Calculated properties

crystal & space group & system & functional & remark & result \\
\hline
scheelite-type YVO4 & I41/a & interstitial Y, in the growth that favours it most & r²SCAN with HSE06 band edges & further charges may be stable & formation energy in the +3 charge state with the Fermi level at the valence band maximum -3.17 eV; formation energy in the +2 charge state with the Fermi level at the valence band maximum -1.84 eV; formation energy in the 0 charge state with the Fermi level at the valence band maximum 4.14 eV \\
AgPtO$_2$ (silver platinum oxide) & P2/m, No. 10 & Ag vacancy defect (VAg), site 1c at 0 0 0.5, in equilibrium with the phases into which the crystal would decompose & r²SCAN with HSE06 band edges & further charges may be stable & formation energy in the 0 charge state with the Fermi level at the valence band maximum 0.97 eV; formation energy in the -1 charge state with the Fermi level at the valence band maximum 1.26 eV \\
BiSnSbO$_6$ & P$\bar{3}$1c, No. 163 & Bi vacancy defect (VBi), in the growth that favours it most & r²SCAN with HSE06 band edges & - & formation energy in the +1 charge state with the Fermi level at the valence band maximum 6.54 eV; formation energy in the -2 charge state with the Fermi level at the valence band maximum 7.38 eV; formation energy in the -3 charge state with the Fermi level at the valence band maximum 8.14 eV \\
LiVO$_2$(TeO$_3$) & P2$_1$2$_1$2$_1$, No. 19 & interstitial H atom (H$_{\mathrm{i}}$), in the growth that favours it most & r²SCAN with HSE06 band edges & - & formation energy in the +1 charge state with the Fermi level at the valence band maximum -1.69 eV; formation energy in the 0 charge state with the Fermi level at the valence band maximum 0.33 eV; formation energy in the -1 charge state with the Fermi level at the valence band maximum 5.17 eV \\
Mg$_2$Te$_2$O$_7$ & Cm, No. 8 & Te vacancy defect (VTe), site 2a at 0.72 0 0.37, in equilibrium with the phases into which the crystal would decompose & r²SCAN with HSE06 band edges & - & formation energy in the +2 charge state with the Fermi level at the valence band maximum 4.07 eV; formation energy in the +1 charge state with the Fermi level at the valence band maximum 3.71 eV; formation energy in the 0 charge state with the Fermi level at the valence band maximum 6.38 eV; formation energy in the -1 charge state with the Fermi level at the valence band maximum 7.62 eV; formation energy in the -2 charge state with the Fermi level at the valence band maximum 10.25 eV \\
Li$_4$TaNb$_3$O$_{12}$ (lithium tantalum niobium oxide) & R3, No. 146 & Ta vacancy defect (VTa), in the growth that favours it most & r²SCAN with HSE06 band edges & - & formation energy in the 0 charge state with the Fermi level at the valence band maximum 6.08 eV; formation energy in the -1 charge state with the Fermi level at the valence band maximum 8.62 eV; formation energy in the -2 charge state with the Fermi level at the valence band maximum 11.32 eV; formation energy in the -3 charge state with the Fermi level at the valence band maximum 14.29 eV; formation energy in the -4 charge state with the Fermi level at the valence band maximum 16.31 eV; formation energy in the -5 charge state with the Fermi level at the valence band maximum 18.24 eV \\
Rb2Pt3S4 & Fmmm & Sr on Rb's site, in the growth that favours it most & r²SCAN+rVV10 with HSE06 band edges & further charges may be stable & formation energy in the +1 charge state with the Fermi level at the valence band maximum 0.70 eV \\
ordered Cd$_{0.5}$Zn$_{0.5}$Se & P$\bar{4}$m2, No. 115 & Ni at the Zn position (NiZn), in the growth that favours it most & r²SCAN+rVV10 with HSE06 band edges & - & formation energy in the +1 charge state with the Fermi level at the valence band maximum 0.34 eV; formation energy in the 0 charge state with the Fermi level at the valence band maximum 0.53 eV; formation energy in the -1 charge state with the Fermi level at the valence band maximum 2.29 eV \\